According to DFT (r2SCAN), Pr₂Ir₂O₇ (space group Fd3̄m) has a mean Bader basin volume (Pr) of 16.3 Å³, a mean Bader basin volume (Ir) of 12.9 Å³ and a mean Bader basin volume (O) of 12.0 Å³.
At the CHGNet 0.3.0 (machine-learned potential) level, NbMoPd (space group P4/nmm) (biaxial ε∥ = +1%, (001) plane) (remark: without LO-TO splitting) shows a highest zone-center phonon of 152 cm⁻¹.
At the DFT (r2SCAN) level, Sr₂YSbO₆ (space group R3̄) shows an energy above hull of 7 meV/atom, a cohesive energy of 5.67 eV/atom, a density of 5.67 g/cm³ and a formation energy with spin-orbit coupling of -2.933 eV/atom.
According to DFT (r2SCAN), SrLa2MgCo (space group P4/mmm) has a formation energy of 0.03 eV per atom.
At the r2SCAN+rVV10 with HSE06 band edges level, Si on Al's site in AlPS4 (space group P-42c) (in the growth that favours it most) shows a formation energy with Fermi level at valence band top (charge +1) of -0.79 eV, a formation energy with Fermi level at valence band top (charge 0) of 1.46 eV and a formation energy with Fermi level at valence band top (charge -1) of 4.68 eV.
At the DFT (r2SCAN) level, NbNi₃Au₂ (space group Cmmm) shows a unscreened plasma energy of free electrons of 3.25 eV, a least unscreened plasma energy over polarisations of 2.58 eV, a sunlight absorbed by an opaque piece of 36 %, a daylight through a 10 nm film of 11 %, a width of hyperbolic range of 0.00 eV and a mean interband ε2 from 800 to 2500 nm of 47.
At the r2SCAN+rVV10 level, Cs₂Ce₂PaSe₆ (space group C2/m) shows an energy above hull of 15 meV/atom, a cohesive energy of 4.94 eV/atom, a density of 5.08 g/cm³ and a formation energy with spin-orbit coupling of -1.912 eV/atom.
According to r2SCAN+rVV10, amorphous In62Sn38 oxide (remark: a learned potential made the glass; this method failed its lab check; its conductivities tend to be low) has a Allen-Feldman thermal conductivity (600 K) of 0.921 W/(m K).
According to MS-B86bl, SbB2NAs2 (space group Imm2) (at 2 GPa) has a density of states within about 0.2 eV of the Fermi level of 0.224 states/eV per atom.
According to DFT (PBEsol), Ir2SnPb3 (space group Pn-3m) (+4.5% shear strain between [001] and [110]) has a shear stress of 0.825 GPa.
According to PET-OMat, harmonic, on a structure that the potential relaxed and DFT didn't, sodium chloride (NaCl) has a TO phonon at Γ of 153 cm⁻¹. As measured, NaCl (Fm-3m) has a zone-centre TO phonon of 164 cm⁻¹ (approximate, single infrared absorption band).
According to DFT (r2SCAN), α-cristobalite silica (sheared by +2.25% between the [001] and [100] axes) has a hole mass (harmonic mean over directions) of 1.873 m_e, an energy relative to the unstrained cell of 1.727 meV/atom and a shear stress of 1.698 GPa.
At the DFT (r2SCAN) level, AgAuIn (space group P4/nmm) shows a mean Bader charge (Ag) of -0.12 e, a mean Bader charge (Au) of -0.54 e and a mean Bader charge (In) of 0.66 e.
At the DFT (r2SCAN) level, RaOsF₆ (space group R3̄m) shows an electron effective mass of 22.00 electron masses.
At the r2SCAN+U level, the (0 0 1) face of SrFeF₅ (space group P2₁/c) (terminated by F over F and F, from the bulk band edges) shows a surface ionization energy of 8.68 eV.
According to DFT (r2SCAN), CsTlInNbTe₄ (space group I222) has a calculated band gap of 1.40 eV.